First-principles data

[MACE-MPA-0 (machine-learned potential)] Ba₂BiPbS₆ (P4/mmm): unit cell volume (10 atoms) = 292.2 Å³